DFT results

antifluorite dipotassium sulfide by PBEsol => unit cell volume 390.8 Å³, number of atoms in the cell 12
RbNa2AgO2 in Pnnm, No. 58 by r²SCAN => unit cell volume (12 atoms) 226.2 Å³
Fe4Pd5 in I4/mmm, No. 139 by r²SCAN => unit cell volume (18 atoms) 250.2 Å³
Cs2ThCl6 in Fm-3m by r2SCAN+rVV10 => unit cell volume 1198 Å³, number of atoms in the cell 36, volume per atom 33.27 Å³
Ti3CuAl3Ge2 in P-62m by r²SCAN => volume of the conventional unit cell 136.6 Å³, number of atoms in the cell 9
Na6LiSe3Cl in P6_3mc, No. 186 by r2SCAN+rVV10 => unit cell volume (22 atoms) 515.7 Å³, volume per atom 23.44 Å³
Tl2Ga2SeTe3 in Cmmm, No. 65 by PBE => unit cell volume (32 atoms) 1001 Å³, volume per atom 31.29 Å³
YPd3Au2 in Cmmm by r²SCAN => cell volume V (12 atoms) 208.0 Å³, volume per atom 17.33 Å³